According to r²SCAN+rVV10, CaAgSb in P21/m, no. 11 has a mean Bader basin volume (Ca) of 14.6 Å³, a mean Bader basin volume (Ag) of 23.0 Å³ and a mean Bader basin volume (Sb) of 35.7 Å³. According to r²SCAN+rVV10, Ba2Zr6BCl17 in I4/m, no. 87 has an electron effective mass of 4.00 m_e. According to DFT-LDA, neutral Cu(i) in Y5AgCu2 in I4/mcm, no. 140 (32-atom simulation cell) has a density of states within about 0.4 eV of the Fermi level of 1.169 states/eV per atom. According to HSE06 hybrid DFT, LaNiSiN in P4/nmm, no. 129 has a density of states within about 0.4 eV of the Fermi level of 0.337 states/eV per atom. According to r2SCAN meta-GGA, Cu5SnO4(BO3)2 in P21/c has an electron mass (at 5° from c) of 1.1 m_e, an electron mass (at 5° from the normal to the bc plane) of 2.8 m_e and an electron mass (along b) of 3.6 m_e. According to r²SCAN+rVV10, CdZnSe2 in Cm has a gap slope with pressure of 47.5 meV/GPa, a theoretical gap slope with log volume of -2.87 eV, a theoretical least direct gap slope with log volume of -2.87 eV and a hydrostatic bulk modulus of 60.4 GPa. At the rVV10 level, Bi2Sb2SSeTe4 in Cm, no. 8 (uniaxial [001] strain of -1%) shows a theoretical band gap of 0.29 eV. At the r2SCAN meta-GGA level, Sr2CoCuN in P4/mmm shows a states at the Fermi level of 0.45 per eV per atom. According to WC, antiperovskite Sc3InN in Pm-3m, no. 221 (P = 4.5 GPa) has a density of states within about 0.2 eV of the Fermi level of 0.442 states/eV per atom. According to HSE06 hybrid DFT, Sn on In's site next to Zn on Ga's site in InGaZnO4 in P2/m (an ordered alloy) (remark: shallow levels aren't counted) has a highest stable charge of 1 e and a lowest stable charge of 0 e. At the r2SCAN meta-GGA level, BaPtGa in P213, no. 198 shows a wavelength (dip in reflectance) of 660 nm and a reflectance (dip in reflectance) of 36 %. At the r2SCAN meta-GGA level, Y4Ga12Sn in Im-3m, no. 229 shows a plasma frequency of 4.55 eV, a rms Fermi velocity of 5.96 ×10⁵ m/s and a resistivity times mean free path of 16.4 ×10⁻¹⁶ Ω m². At the r²SCAN+rVV10 level, Ba3AlSb3 in Cmce, no. 64 (evaluated at temperature T = 600 K) shows a lattice thermal conductivity within one 100 nm grain (a) of 0.51 W/(m K), a lattice thermal conductivity within one 100 nm grain (b) of 0.55 W/(m K) and a lattice thermal conductivity within one 100 nm grain (c) of 0.57 W/(m K). At the r²SCAN with HSE06 band edges level, H(i) in Hf3GeO8 in I-42m, no. 121 (remark: further charges may be stable) shows a transition level above valence band (+1/-1) of 4.19 eV and a transition level below conduction band (+1/-1) of 2.19 eV. At the r2SCAN meta-GGA level, Na2Cu3Ge4O12 in P-1, no. 2 shows an energy above hull of 32 meV/atom, a cohesive energy of 4.56 eV/atom and a density of 4.65 g/cm³. At the r²SCAN+rVV10 level, m-GaTe shows a bulk over shear modulus of 1.59, a longitudinal sound speed of 2.85 km/s, a transverse sound speed of 1.66 km/s, a mean sound speed of 1.85 km/s, a Debye temperature of 176 K and a minimum lattice thermal conductivity of 0.35 W/(m K). In the lab, it shows a Debye temperature of 158 K (monoclinic). At the r2SCAN meta-GGA level, the (0001) surface of Ta14AuS2 in R-3 (ending in Ta3S over Ta) shows an outer atoms move out from slab middle (S) of 0.25 Å and an outer atoms move out from slab middle (Ta) of -0.20 Å. According to r2SCAN meta-GGA, BaYCuS3 in Cmcm, no. 63 (evaluated at temperature T = 600 K) has a lattice thermal conductivity of 1.2 W/(m K), an isotopically pure lattice thermal conductivity of 1.2 W/(m K), a lattice thermal conductivity in 100 nm grains of 1.0 W/(m K), a lattice thermal diffusivity of 0.69 mm²/s, an isochoric heat capacity of 1.76 MJ/(m³ K) and a heat capacity weighted anharmonic linewidth percent of frequency of 5.6. At the PET-OMAD-S (machine-learned potential) level, Nb5Ta2 in R-3m, no. 166 (remark: without LO-TO splitting) shows a highest zone-center phonon of 194 cm-1. According to r2SCAN meta-GGA, AuInTe4 in C2/m, no. 12 (+3% equibiaxial strain in (001)) (remark: doubtful: the cell's symmetry or starting geometry may have kept it from a lower structure) has a lowest optical phonon at the zone centre (negative if imaginary) of -65.54 cm⁻¹. According to r²SCAN+rVV10, tantalum yttrium lanthanum oxide glass (Y/(Ta+Y+La) = 0.22, La/(Ta+Y+La) = 0.19) (remark: a learned potential made the glass) has a Cahill-Pohl minimum thermal conductivity at 300 K of 0.80 W/(m K), a Cahill-Pohl minimum thermal conductivity at high temperature of 0.87 W/(m K), a longitudinal speed of sound of 4.40 km/s and a transverse speed of sound of 2.31 km/s. At the r2SCAN meta-GGA level, TiNb5C5 in C2/m, no. 12 shows a formation energy of -0.72 eV/atom. At the r²SCAN with spin–orbit coupling level, HfZrCoRh in F-43m, no. 216 shows a spin magnetisation of 0.28 T. At the PBEsol+DMFT level, Ni8Ga in I4/mmm, no. 139 shows a largest lasting moment of a d shell in the paramagnet of 0.244 μB, a largest instantaneous moment of a d shell of 1.030 μB and a mass enhancement of the quasiparticles of 2.019. According to HSE06 hybrid DFT, a chemically disordered alloy of Ca0.75Sr0.25V4O9 in P4/n, no. 85 has a theoretical band gap of 3.98 eV. At the HSE06 hybrid DFT level, Ti6AlGa2N3 in C2/c, no. 15 (remark: doubtful: it includes the strain energy of another functional's geometry) shows an energy relative to the C2/m order with 67% unlike pairs of 0.002 meV/atom. At the HSE06 hybrid DFT level, Au on Ta's site in amorphous Ta2O5 (mean over sites) (remark: this method failed its lab check; a learned potential made the glass) shows an effective correlation energy U (charge -3) of -0.51 eV. According to r²SCAN+U, a (0001)-oriented YCrSeO6 surface in P-31c, no. 163 (terminated by a half layer of CrSe over 3 O, from the bulk band edges) has a surface ionization energy of 5.33 eV. At the r2SCAN meta-GGA level, La2NiZn in Fm-3m, no. 225 shows a formation energy of -0.21 eV/atom. According to r2SCAN meta-GGA, the (20-21) surface of AgCrS2 in P63mc (remark: may be polar) has a surface energy of 0.64 J/m2. According to r2SCAN meta-GGA, a (001)-oriented NaMgAs surface in P4/nmm, no. 129 (terminated by Na over As, from the bulk band edges) has a surface electron affinity of 1.36 eV. At the HSE06 hybrid DFT level, La2SnTe in C2/c shows a theoretical band gap of 0.00 eV.